First-principles data

amorphous 23.5In$_2$O$_3$–42ZnO–34.6HfO$_2$ (mol%); r2SCAN+rVV10 (remark: a learned potential made the glass); vibrational entropy at 300 K 2.72 k_B per atom; zero-point vibrational energy 60.7 meV/atom